{"compound": "UAl3", "space_group": "Pm-3m", "method": "DFT-LDA", "remark": "in its own antiferromagnetic order", "magnetic moment [μB per formula unit]": 0.00}
{"compound": "trigonal Mg2HgMnTe4", "space_group": "P3m1, trigonal", "method": "SCAN", "remark": "not the ground state", "total magnetic moment per formula unit [μB]": 5.00}